Calculated properties

compound; space group; theory; mean Se–neighbor distance (2 nearest neighbors) [Å]
Ge₃Se₄O₂; #1; hybrid DFT (HSE06); 2.375